Calculated properties

CsZn4(BO3)(PO4)2 (P21/m, monoclinic)
functional: DFT (r2SCAN)
mean Bader basin volume (Cs): 38.2 Å³
mean Bader basin volume (Zn): 11.0 Å³
mean Bader basin volume (B): 1.8 Å³
mean Bader basin volume (P): 2.8 Å³
mean Bader basin volume (O): 17.0 Å³

C10H8ClCuN2S (P-1, triclinic)
functional: r²SCAN+rVV10
mean Bader basin volume (N): 11.8 Å³
mean Bader basin volume (H): 6.0 Å³
mean Bader basin volume (Cu): 13.2 Å³
mean Bader basin volume (C): 10.7 Å³
mean Bader basin volume (S): 25.5 Å³
mean Bader basin volume (Cl): 30.0 Å³

Ti8MnSi2 (Immm)
functional: DFT (r2SCAN)
mean Bader basin volume (Ti): 12.5 Å³
mean Bader basin volume (Mn): 21.6 Å³
mean Bader basin volume (Si): 24.5 Å³

Fe3Co4Rh (P4/mmm, tetragonal)
functional: DFT (r2SCAN)
mean Bader basin volume (Fe): 10.8 Å³
mean Bader basin volume (Co): 11.4 Å³
mean Bader basin volume (Rh): 15.7 Å³